At the WC level, ceria (ceric oxide) (Fm-3m) shows an orientationally averaged effective hole mass (harmonic average) of 1.311 mₑ.
According to PBE+D3(BJ), monoclinic SnPtS4 (C2/m) (remark: doubtful) has an orientationally averaged effective hole mass (harmonic average) of 0.578 mₑ.
At the GGA-PBEsol level, Cd5S4Se (Cm) (+3% biaxial strain in the (010) plane, other dimensions held) shows an orientationally averaged effective hole mass (harmonic average) of 0.231 mₑ, a strain energy Es of 16.54 meV per atom and an average in-plane stress (tensile positive) of 3.542 GPa.
At the GGA-PBEsol level, InAl3As4 (R3m) shows an orientationally averaged effective hole mass (harmonic average) of 0.194 mₑ, an isotropic shear modulus μ (Hill approximation) of 35.43 GPa, a Hill Young's modulus EH of 90.45 GPa, a C11 of 121.2 GPa and a C12 of 43.66 GPa.
According to GGA-PBE, InB2P3 (R3) (+2% biaxial strain in the (11-20) plane) (remark: doubtful: the gap is so narrow that the bands may be inverted) has an orientationally averaged effective hole mass (harmonic average) of 0.359 mₑ.
At the TASK level, rhombohedral sodium indate (R-3m) (remark: doubtful) shows an orientationally averaged effective hole mass (harmonic average) of 1.600 mₑ.
According to DFT-LDA, monoclinic Y2InCu3O6 (C2/m) (remark: doubtful) has an orientationally averaged effective hole mass (harmonic average) of 3.249 mₑ.
At the GGA-PBEsol level, wulfenite (lead molybdenum oxide) (I41/a) shows an orientationally averaged effective hole mass (harmonic average) of 1.313 mₑ, an isotropic shear modulus μ (Hill approximation) of 26.55 GPa, a Hill Young's modulus EH of 71.22 GPa, a C11 of 114.0 GPa and a C12 of 69.99 GPa. As measured, PbMoO4 (I41/a) has a shear modulus of 25 GPa (wulfenite, single crystal, 298 K, isotropic average), a Young's modulus of 66 GPa, a C11 of 107.2 GPa (single crystal) and a C12 of 68 GPa (wulfenite, 298 K).
At the GGA-PBEsol level, 3C-carborundum (+2.4% strain along [110], no Poisson relaxation) shows an orientationally averaged effective hole mass (harmonic average) of 0.487 mₑ, a strain energy Es of 8.387 meV per atom and an axial stress under uniaxial loading (tensile positive) of 11.36 GPa. As measured, unstrained SiC (3C, F-43m) has a hole mass of 0.45 m_e.
According to GGA-PBEsol, tetragonal Sc2InN3 (I4/mmm) (biaxially strained by +1.5% in the (001) plane, cell otherwise fixed) (remark: doubtful) has an orientationally averaged effective hole mass (harmonic average) of 0.373 mₑ.
At the LAK level, antifluorite sodium monoxide (-2% uniaxial strain parallel to [001]) (remark: doubtful) shows an orientationally averaged effective hole mass (harmonic average) of 1.711 mₑ.
At the r²SCAN+rVV10 level, cubic cesium hexachloroselenate(IV) (Fm-3m) shows an orientationally averaged effective hole mass (harmonic average) of 2.194 mₑ.